Computed values

Compound	Symmetry	System	Functional	Remark	Result
β-PrZnPO	R-3m, No. 166	-	r²SCAN	-	root-mean-square displacement of praseodymium along the c axis at 298 K 0.071 angstrom; u_rms,⊥c(Pr, 298 K) 0.068 angstrom; root-mean-square displacement of zinc along the c axis at 298 K 0.098 angstrom; u_rms,⊥c(Zn, 298 K) 0.092 angstrom; root-mean-square displacement of phosphorus along the c axis at 298 K 0.078 angstrom; u_rms,⊥c(P, 298 K) 0.078 angstrom
Ba3AsS	P2_1/m, No. 11	-	r²SCAN+rVV10	-	log-log slope of magnetic moment versus volume 0.40; bulk modulus 30.5 GPa
Cm2PoS2	P-3m1, No. 164	-	r²SCAN+rVV10	-	average volume per atom 28 Å^3/atom
CsLa(SeO3)2	C2/c	-	HSE06	-	calculated electronic band gap 5.5 eV
NbVNi4	C2/m, No. 12	-	r²SCAN	-	magnetization M 0.0 Bohr magnetons per atom
Ca8Ag2In	Cm	-	r²SCAN	-	average Bader charge of Ca 1.16 e; average Bader charge of Ag -3.07 e; average Bader charge of In -3.14 e
K4MnMo3O12	P-1, No. 2	-	r²SCAN+U	-	energy above hull (E_hull) 0.0 meV atom⁻¹; mass per unit volume 3.24 g/cc
Ho3As2S	Immm, No. 71	-	r²SCAN	-	mass per unit volume 8.18 g/cc; E_hull (compound itself excluded from the hull) -6 meV atom⁻¹; electronic density of states at the Fermi level N(EF) 0.24 per eV per atom
Zr10Ga3Bi3	P-62m	-	r²SCAN	-	imaginary part of the interband dielectric function at 3 eV 11; imaginary part of the interband dielectric function at 5 eV 12
Mg3Ni3PtO8	R-3m, No. 166	-	r²SCAN+U	-	shear elastic modulus 93.7 GPa; modulus of elasticity 235 GPa; Poisson's ratio ν 0.26; mass per unit volume 6.32 g/cc; bulk modulus 161 GPa; universal anisotropy index A^U 0.00
Zn3MnS4	P3m1	-	HSE06, on the structure from r²SCAN, of the electrons alone, at long wavelengths	-	Δn 0.012; refractive index (RI) 2.262
SrMg5P4	P-3m1, No. 164	-	r²SCAN	-	band gap pressure coefficient -30.4 meV/GPa; calculated volumetric deformation potential of the energy gap 1.88 eV; calculated direct-gap volume deformation potential aV 0.59 eV; bulk modulus 61.7 GPa
isoferroplatinum (FePt3)	-	(001) biaxial strain, ε = -0.8%	PET-OMat-S (machine-learned potential)	not the ground state	lowest zone-center optical phonon frequency (negative if imaginary) 101.7 cm^-1
Ce3Ga3Ge2O10S3	P-62c, No. 190	-	AM05	-	calculated electronic band gap 0.0 eV
TiV3C4	Pmm2, No. 25	-	PET-OMat-S (machine-learned potential)	-	lowest zone-center optical phonon frequency (negative if imaginary) 137.4 cm^-1
MgP2	P4_32_12, No. 96	C(P) defect, 8b site (0.02, 0.02, 0.63)	HSE06	-	charge-state transition level (+1/0) referenced to the VBM 0.32 eV; charge-state transition level (+1/0) under the CBM 1.83 eV; charge-state transition level (0/-1) referenced to the VBM 0.96 eV; charge-state transition level (0/-1) under the CBM 1.20 eV